chalcopyrite CuBSe2 by r2SCAN meta-GGA (remark: the crystal is unstable) => reaction energy for release of solid selenium -0.13 eV per Se atom